Simulation summary

## Sr3Ag3Au [C2/m]
r2SCAN meta-GGA results
theoretical band gap with spin-orbit coupling: 0.00 eV

## tetragonal FeRh₂Zn [P4/mmm, No. 123]
r2SCAN meta-GGA results
quadrupole coupling size (Zn): 1.03 MHz
highest NQR line (Zn): 0.309 MHz

## monoclinic NiZr₂S₄ [Cm, No. 8]
r2SCAN meta-GGA results
elastic constant (C46): -17.1 GPa

## tetragonal CeZrS₄ [P4/nmm, No. 129], 2/2 SL
r2SCAN meta-GGA results
onset of strong absorption (10 per μm): 1.334 eV
reflectance at 589 nm: 36.92 %
refractive index at 589 nm: 3.066
extinction coefficient at 589 nm: 1.706
refractive index at 193 nm: 1.957
extinction coefficient at 193 nm: 1.687

## vertical MoTeS/Mo₀.₇₅W₀.₂₅S₂ heterostructure of monolayers
r2SCAN+rVV10 with HSE06 band edges results
remark: this method failed a lab check: barrier for holes
hole barrier from the lower sheet into the upper: 0.048 eV

## tetragonal Sc₂IrO₆ [P4₂/mnm, No. 136]
r2SCAN and HSE06 results
electronic permittivity: 6.55
ionic permittivity: 19.7
refractive index: 2.56
birefringence: 0.008
reflectance below the gap: 0.192
electronic polarisability: 16.3 Å³ per formula unit

## monoclinic Co₂Pt₄CuAl [Cm, No. 8], (010) surface, thickness t = 4.1 Å
HSE06 hybrid DFT results
work function: 4.6 eV

## tetragonal SrAl₃Si [I4mm, No. 107]
HSE06 hybrid DFT results
density of states within about 0.4 eV of the Fermi level: 0.308 states/eV per atom

## tetragonal Ta₄SiB [P4/mcc, No. 124]
r2SCAN meta-GGA results
field gradient Vzz (Ta): 7.11 ×10²¹ V/m²
field gradient's asymmetry (Ta): 0.41
quadrupole coupling size (Ta): 545 MHz
highest NQR line (Ta): 115 MHz
field gradient Vzz (Si): 4.04 ×10²¹ V/m²
field gradient's asymmetry (Si): 0.00

## trigonal MgRhTeO₆ [P3̄1c, No. 163], (101̄0) surface, terminated by TeO₂ (out of RhTeO₄), with RhO₂ (out of RhTeO₄) and Mg₂O₄ beneath
r2SCAN meta-GGA results
tensile surface stress averaged over directions: -0.2 N/m

## rhombohedral BaBe₂MnCl₈ [R3̄, No. 148]
r2SCAN+U results
hole mass (in the ab plane): 3.0 m_e
hole mass (along c): 7.9 m_e

## zircon LuVO₄
r2SCAN meta-GGA results
depth of the self-trapped hole's level: 0.81 eV
hole self-trapping energy: 0.293 eV

## monoclinic Mg₂NbN₃ [C2/c, No. 15], substitutional Al impurity at the Mg site
HSE06 hybrid DFT results
remark: further charges may be stable
transition level above valence band (+1/0): 2.29 eV
transition level below conduction band (+1/0): 0.02 eV

## CuAu2AgIn [P3m1]
SevenNet-0 (machine-learned potential) results
volume: 19 Å³/atom

## Mn2ZnN [Cmcm], (001) surface
RPBE results
adsorption energy of H by RPBE: -0.12 eV
adsorption energy of OH by RPBE: -0.45 eV
adsorption energy of H less that of OH by RPBE: 0.33 eV

## rhombohedral BaAu [R3̄m, No. 166]
GGA-PBEsol results
formation energy: -0.6 eV/atom

## orthorhombic VFe₅Pt₆ [Cmmm, No. 65]
r2SCAN meta-GGA results
mean Bader basin volume (V): 9.3 Å³
mean Bader basin volume (Fe): 10.2 Å³
mean Bader basin volume (Pt): 17.8 Å³

## Ba2Bi2O7 [Imma], holes
r2SCAN + spin-orbit coupling results
remark: The undoped crystal's own electrons and holes change the coefficient by 10 μV/K or more up to 10¹⁸ per cm³ at 600 K and up to 10²⁰ at 900 K, and the second set's often at heavier doping and lower temperature too. Those values, of which some even have their sign reversed, hang on the gap, and on giving electrons and holes the same relaxation time. r2SCAN usually makes a gap too narrow. HSE06 gives these bands a gap of 1.47 eV
Seebeck coefficient at 600 K (doping 1e+18 per cm³): 354 μV/K
Seebeck coefficient at 600 K (doping 1e+19 per cm³): 536 μV/K
Seebeck coefficient at 600 K (doping 1e+20 per cm³): 343 μV/K
Seebeck coefficient at 600 K (doping 1e+21 per cm³): 145 μV/K

## monoclinic BiSbCl [C2/m, No. 12]
r2SCAN+rVV10 results
formation energy: -0.5 eV/atom

## β-ZrNBr
r2SCAN+rVV10 results
rms displacement along one axis at 298 K (Zr): 0.067 Å
rms displacement along one axis at 298 K (N): 0.075 Å
rms displacement along one axis at 298 K (Br): 0.089 Å

## hexagonal Ti₃Co₂In₃ [P6̄2m, No. 189]
r2SCAN meta-GGA results
elastic constant (C11): 225 GPa
elastic constant (C12): 81.0 GPa
elastic constant (C13): 69.4 GPa
elastic constant (C33): 206 GPa
elastic constant (C44): 74.4 GPa

## tetragonal Ta₄CrRu₃ [P4/mmm, No. 123]
r2SCAN meta-GGA results
plasma frequency: 4.15 eV
rms Fermi velocity: 3.72 ×10⁵ m/s
resistivity times mean free path: 12.3 ×10⁻¹⁶ Ω m²
lowest plasma frequency: 3.36 eV
highest plasma frequency: 4.49 eV
resistivity times mean free path along best axis: 10.4 ×10⁻¹⁶ Ω m²

## trigonal Ca₃Mg₂Cu₂P₄ [P3̄m1, No. 164]
r2SCAN meta-GGA results
hole mass (in the ab plane): 0.21 m_e
hole mass (along c): 26 m_e

## TaAl5 [R32]
HSEsol results
theoretical band gap: 0.0 eV

## orthorhombic BaCu₂O₃ [Cmmm, No. 65]
r2SCAN meta-GGA results
lattice constant a: 3.981 Å
lattice constant b: 11.59 Å
lattice constant c: 3.888 Å
density: 5.786 g/cm³
mean distance to the nearest neighbour: 2.032 Å
shortest distance from Ba to its first shell of neighbours: 2.782 Å

## MnRh4In3 [P4/mmm]
r2SCAN meta-GGA results
site moments (Mn): 4.12 μB
site moments (Rh): 0.17 μB

## monoclinic Na₂Fe(SO₄)₂·4H₂O [P2₁/c, No. 14]
r2SCAN+U results
other spins edge below the valence band top: 1.24 eV
other spins edge above the conduction band bottom: 0.28 eV

## trigonal In₅GaAs₆ [P3m1, No. 156], substitutional N impurity at the As site (site 6 of 6), 1-in-18 replacement
r2SCAN+D3(BJ)-ATM results
theoretical gap between filled and empty levels: 0.000 eV

## monoclinic Ho₃NTe₃ [P2₁/c, No. 14]
r2SCAN+rVV10 shifted to the HSE06 gap results
remark: 4f levels left out
theoretical onset above band gap: 0.39 eV
onset of direct absorption at 10 per μm: 2.46 eV
direct absorption at 589 nm: 0.57 per μm
efficiency of an ideal solar cell 0.5 μm thick by direct absorption: 17.1 %

## cubic TiCu₅ [F4̄3m, No. 216], ε_[110] = +1.5%, uniaxial
HISS results
theoretical band gap: 0.0 eV

## cubic CrMnNiGa [F4̄3m, No. 216]
r2SCAN meta-GGA results
plasma frequency: 3.71 eV
rms Fermi velocity: 3.24 ×10⁵ m/s
resistivity times mean free path: 13.1 ×10⁻¹⁶ Ω m²
spin polarisation of current: 31 %

## orthorhombic NiIr₂ [Immm, No. 71]
r2SCAN meta-GGA results
remark: metallic, and in good metals electrons carry most of the heat
electronic thermal conductivity by Wiedemann Franz at 300 K: 67 W/(m K)
bulk over shear modulus: 1.95
longitudinal sound speed: 5.44 km/s
transverse sound speed: 3.00 km/s
mean sound speed: 3.35 km/s
Debye temperature: 423 K
minimum lattice thermal conductivity: 1.1 W/(m K)